r²SCAN gives Pb<sub>2</sub>Zn<sub>2</sub>Se<sub>3</sub>Te (C2) a volume of the unit cell (16 atoms) of 498.6 Å³ and a volume per atom of 31.16 Å³.

MACE-MPA-0 (machine-learned potential) predicts that CaMg<sub>4</sub>Pd<sub>2</sub> (P4<sub>2</sub>/mnm) has a cell volume of 301.5 Å³ and a number of formula units Z of 2.

r2SCAN+rVV10 gives ilmenite CdTiO<sub>3</sub> (R-3) a unit cell volume (hexagonal axes, 30 atoms) of 351.3 Å³ and a volume per atom of 11.71 Å³.

HSEsol predicts that InSbS3 (Pnma) has a volume of the conventional unit cell of 467.2 Å³, a number of formula units Z of 4 and a volume per atom of 23.36 Å³.

PET-OMAD-S (machine-learned potential) gives cubic Ca2Sn (Fm-3m) a volume of the conventional unit cell (12 atoms) of 415.9 Å³.

r2SCAN+rVV10 predicts that CaAl<sub>2</sub>Se<sub>2</sub>S<sub>2</sub> (R-3m) has a unit cell volume (hexagonal axes, Z = 3) of 509.0 Å³ and a volume per atom of 24.24 Å³.

r2SCAN+rVV10 predicts that Mn<sub>2</sub>SBr<sub>2</sub> (Cmcm) has a conventional cell volume (Z = 4) of 517.0 Å³.

SevenNet-l3i5 (machine-learned potential) predicts that Co<sub>3</sub>Te<sub>4</sub> (Fd-3m) has a unit cell volume (56 atoms) of 1190 Å³ and a volume per atom of 21.25 Å³.

revPBE+D3 gives PbVO<sub>2</sub>(SeO<sub>3</sub>)F (Pbca) a volume of the conventional unit cell (Z = 8) of 1062 Å³.

EAM (force field) gives Fe<sub>5</sub>Co<sub>2</sub>Ni (I4/mmm) a unit cell volume (Z = 2) of 184.0 Å³ and a volume per atom of 11.50 Å³.

r²SCAN predicts that HfTi<sub>3</sub>Nb<sub>2</sub>N<sub>6</sub> (P4/mmm) has a unit cell volume (12 atoms) of 124.1 Å³.

LDA predicts that TiRuRhAl (F-43m) has a unit cell volume of 214.5 Å³ and a number of atoms in the cell of 16.

HISS predicts that HfZr<sub>2</sub>Ga<sub>3</sub>Al<sub>6</sub> (Fmmm) has a unit cell volume (48 atoms) of 827.8 Å³.

PET-OMat-S (machine-learned potential) predicts that Pd<sub>2</sub>PtNiSi<sub>4</sub> (Amm2) has a unit-cell volume of 221.6 Å³, a number of formula units Z of 2 and a volume per atom of 13.85 Å³.

LDA predicts that SnSe<sub>2</sub> (P2<sub>1</sub>) has a unit cell volume (12 atoms) of 358.1 Å³.

GGA-PBEsol gives SrPb<sub>2</sub>Se<sub>3</sub> (C2/m) a unit cell volume (Z = 2) of 348.3 Å³.

GGA-PBEsol predicts that Rb<sub>2</sub>VNbO<sub>6</sub> (Fm-3m) has a cell volume (Z = 4) of 486.7 Å³.

HISS gives GaIn<sub>4</sub>P<sub>2</sub>As<sub>3</sub> (Imm2) a unit cell volume of 512.8 Å³, a number of atoms in the cell of 20 and a volume per atom of 25.64 Å³.

r²SCAN gives GaB (C2/m) a unit cell volume of 675.8 Å³, a number of formula units Z of 24 and a volume per atom of 14.08 Å³.

CHGNet 0.3.0 (machine-learned potential) gives fluorite-type PtSn<sub>2</sub> a unit cell volume of 276.8 Å³, a number of atoms in the cell of 12 and a volume per atom of 23.07 Å³.

GGA-PBEsol predicts that In4SbAs3 (P-43m) has a volume of the conventional unit cell (8 atoms) of 238.6 Å³.

rSCAN gives LiTl2AlCl6 (Fm-3m) a cell volume V of 930.3 Å³ and a number of formula units Z of 4.

r²SCAN gives InB3As4 (Cm) a unit-cell volume (16 atoms) of 270.8 Å³.

GGA-PBEsol predicts that BaSBr (C2/m) has a volume of the conventional unit cell of 384.9 Å³, a number of formula units Z of 4 and a volume per atom of 32.08 Å³.

LDA predicts that Hf<sub>3</sub>Si<sub>3</sub>N<sub>8</sub> (P-6) has a unit-cell volume of 183.9 Å³ and a number of formula units Z of 1.

PET-OMat-S (machine-learned potential) gives Zn<sub>5</sub>Si (P-62m) a volume of the conventional unit cell (6 atoms) of 93.56 Å³.

r2SCAN+rVV10 predicts that HfZr<sub>2</sub>N<sub>4</sub> (R-3m) has a volume of the conventional unit cell (hexagonal axes) of 254.9 Å³ and a number of atoms in the cell of 21.

r²SCAN predicts that Ga<sub>5</sub>NAs<sub>3</sub>Bi (R3m) has a unit cell volume (hexagonal axes, 30 atoms) of 661.1 Å³.

GGA-PBE predicts that TmCoP<sub>2</sub> (P4/nmm) has a cell volume V of 125.9 Å³, a number of atoms in the cell of 8 and a volume per atom of 15.74 Å³.

SevenNet-0 (machine-learned potential) predicts that Al<sub>2</sub>SnTe (I-42d) has a volume of the unit cell (Z = 4) of 499.5 Å³.

GGA-PBEsol gives YGeBi (Cmcm) a cell volume of 296.1 Å³ and a number of formula units Z of 4.

GGA-PBE predicts that Na<sub>2</sub>SeO (P4/mmm) has a cell volume (4 atoms) of 66.24 Å³.